CaAs2O6 (space group P-31m, trigonal) / r²SCAN-L / unit-cell volume (Z = 1): 104.7 Å³
Ra2MgP2 (space group Cmc2_1, orthorhombic) / r²SCAN+rVV10 / unit-cell volume: 649.2 Å³ / number of atoms in the cell: 20